Formula, Space group, Functional, Result
monoclinic cadmium hydroxide, -, r2SCAN+D4, unit cell volume 197.0 Å³; number of formula units Z 4
La3RhAu4Zn intermetallic, No. 38, r2SCAN, unit cell volume 429.1 Å³; number of formula units Z 2
Ca2Li2STeF2, P4mm, rev-vdW-DF2, unit cell volume (Z = 1) 140.9 Å³; volume per atom 17.61 Å³
SbAuPdSn, No. 156, LDA, unit cell volume 83.10 Å³; number of formula units Z 1
yttrium bismuth thorium oxide (Y2BiThO4), No. 123, r2SCAN, unit cell volume (Z = 1) 145.8 Å³
platinum silicide (PtSi), No. 12, HSE06, unit cell volume 127.8 Å³; number of atoms in the cell 8
strontium iron oxide (Sr2Fe5O10), No. 1, r2SCAN, unit cell volume (Z = 2) 388.6 Å³
In3GaN4, P3m1, r2SCAN, unit cell volume 116.3 Å³; number of formula units Z 1
BNH5Br, No. 36, SevenNet-l3i5+D3(BJ) (machine-learned potential), unit cell volume 335.2 Å³; number of atoms in the cell 32
hafnium copper germanide (HfCuGe), No. 139, PET-MAD-S 1.6 (machine-learned potential), unit cell volume 190.0 Å³; number of atoms in the cell 12
calcium yttrium ruthenium silicide (CaYRu2Si2), No. 99, r2SCAN, unit cell volume (6 atoms) 117.0 Å³
NiCo3S4, P-42m, r2SCAN+rVV10, unit cell volume 129.4 Å³; number of formula units Z 1; volume per atom 16.18 Å³